Simulation summary

crystal  space group  theory  imaginary part of the interband dielectric function at 3 eV  imaginary part of the interband dielectric function at 5 eV
In3SnBi4  C2/m  r²SCAN+rVV10  12  3.5